formula & space group & system & theory & remark & result \\
\hline
super-Cmcm InSb & - & Ag$_{In}$ center (site 2 of 2), 1 out of 12 & GGA-PBEsol & doubtful & energy of substitution 0.51 eV \\
PrInO$_3$ (praseodymium indium oxide) & #62 & O$_{i}$ center & r2SCAN with HSE06 band edges & - & unpaired electron number in the q = +1 state 1; unpaired electron number in the q = 0 state 0.00; unpaired electron number in the q = -2 state 0.00 \\
BaRuFeO$_6$ (barium ruthenium iron oxide) & #149 & - & PBEsol+DMFT & - & max. long-lived d moment (PM state) 2.833 μB; maximum short-time (τ = 0) d-shell moment 3.091 μB \\
Ag$_2$Ba$_2$PSb & #187 & - & HSE06+SOC & - & intrinsic electrical conductivity in the a direction divided by the relaxation time at 300 K 0.0018 ×10¹⁸ per Ω m s; intrinsic electrical conductivity in the a direction divided by the relaxation time at 600 K 0.20 ×10¹⁸ per Ω m s; intrinsic electrical conductivity in the a direction divided by the relaxation time at 900 K 1.3 ×10¹⁸ per Ω m s; intrinsic electrical conductivity in the c direction divided by the relaxation time at 300 K 0.00027 ×10¹⁸ per Ω m s; intrinsic electrical conductivity in the c direction divided by the relaxation time at 600 K 0.028 ×10¹⁸ per Ω m s; intrinsic electrical conductivity in the c direction divided by the relaxation time at 900 K 0.15 ×10¹⁸ per Ω m s \\
AgCrZrS$_4$ (silver chromium zirconium sulfide) & #10 & T/K = 300 & r²SCAN & - & a-axis lattice thermal conductivity of a single 100 nm grain 1.0 W/(m·K); κ$_L$ along b in a single 100 nm grain 2.2 W/(m·K); c-axis lattice thermal conductivity of a single 100 nm grain 0.43 W/(m·K) \\
a-HfO$_{1.021}$N$_{0.653}$ & - & - & r2SCAN+rVV10 & a learned potential made the glass & glass-limit thermal conductivity at 300 K from Cahill's formula 0.92 W/(m·K); high-temperature k$_{min}$ from the Cahill model 1.0 W/(m·K); longitudinal wave velocity 4.84 km/s; transverse sound velocity v$_t$ 2.56 km/s \\
N$_{11}$Pr$_3$Si$_6$ & #100 & - & r²SCAN & - & average atomic basin volume of praseodymium from Bader analysis 17.7 Å3; average atomic basin volume of silicon from Bader analysis 3.2 Å3; average atomic basin volume of nitrogen from Bader analysis 16.1 Å3 \\
Na2LiAlF6 & P21/c & (10-1) surface & r2SCAN+rVV10 & - & specific surface energy 0.72 J/m² \\
CsNaSr$_2$Cl$_6$ (cesium sodium strontium chloride) & #146 & - & r2SCAN+rVV10 & - & effective mass of electrons in the (001) plane 0.46 mₑ; c-axis electron effective mass 0.44 mₑ \\
Ti-Nb compound Ti$_3$Nb & #38 & - & r²SCAN & - & average atomic basin volume of titanium from Bader analysis 16.1 Å3; average atomic basin volume of niobium from Bader analysis 21.9 Å3 \\
MgFeF4 & Cmmm & (100) surface, ending in F over MgFeF2 & r2SCAN+U & - & specific surface energy 0.68 J/m² \\
CsNaBiF$_6$ (cesium sodium bismuth fluoride) & #163 & - & HSE & - & largest magnitude of the magnetisation integrated over one Bi-centred atomic sphere 0.15 μB; largest magnitude of the magnetisation integrated over one F-centred atomic sphere 0.12 μB \\
Ba-Pd-In compound BaPd$_4$In$_6$ & #187 & - & r²SCAN & - & ε$_2$ at 3 eV excluding the intraband (Drude) term 8.0; ε$_2$ at 5 eV excluding the intraband (Drude) term 5.2 \\
Nb5Cu4Pb5 & Cmmm & - & r2SCAN+U & - & V/N 20.4 A^3/atom \\
Co8Pt & I4/mmm & - & GGA-PBEsol & - & S-wave velocity of the polycrystalline material 3.252 km/s; Debye temperature from elastic constants 485.6 K \\
BaMgAuZn2 & Imm2 & - & r²SCAN & - & shear modulus of elasticity 13.9 GPa; Young's modulus E 38.1 GPa; Poisson's ratio ν 0.37; theoretical density 6.87 g/cm3; hydrostatic bulk modulus 47.7 GPa; universal elastic anisotropy index 1.1 \\
amorphous Zn61Ga23Ge8Si8 oxide & - & - & r2SCAN+rVV10 & a learned potential made the glass & density (d) 5.043 g/cm3; elastic modulus 86.309 GPa; average cation CN 4.275; avg. bond length 1.919 Å; per-atom formation energy -1.847 eV per atom \\
Ta-Pd compound TaPd & #129 & (110)-oriented surface, slab thickness = 7.0 Å & MGGAC & - & work function φ 4.59 eV \\
SrY$_2$O$_4$ (strontium yttrium oxide) & #63 & La$_{Sr}$ center & HSE & - & (+/0) charge transition level above the VBM 4.67 eV; (+/0) charge transition level below the CBM 0.03 eV \\
GaInS$_2$Te$_2$Zn & #5 & - & r2SCAN+rVV10 & - & ΔE$_f$ -0.62 eV per atom \\
C$_{16}$H$_{24}$Br$_4$CuN$_2$ & #5 & - & PBEsol+DMFT & doubtful: the run may have ended in a false, metastable or unconverged electronic or spin state & max. long-lived d moment (PM state) 0.085 μB; maximum short-time (τ = 0) d-shell moment 0.337 μB; quasiparticle mass enhancement factor m*/m$_b$ 1.026 \\
AgCrSnSe$_4$ (silver chromium tin selenide) & #74 & T/K = 600 & r²SCAN & - & median free path of the heat carriers 37 nm; median heat-carrier speed 1.9 km/s; median τ$_{ph}$ (heat carriers) 15 ps \\
C$_{17}$H$_{17}$NO$_5$ & #2 & - & r2SCAN+rVV10 & - & hole effective mass along a direction 8° from [1$\bar{1}$0] 43 mₑ \\
cubic TaN(100)/RbNdSe$_2$(0001) interface & - & - & r2SCAN+rVV10 & - & shortest interatomic distance across the interface 3.10 Å; dipole-induced potential shift at the interface 0.98 eV \\